First-principles data

r2SCAN predicts that CoPtIr2Ge2Si6 in Pm (-2% biaxial strain in the (001) plane) has a first-shell Ge bond distance (max.) of 3.122 Å and a lattice strain perpendicular to the (001) planes of 3.039 %.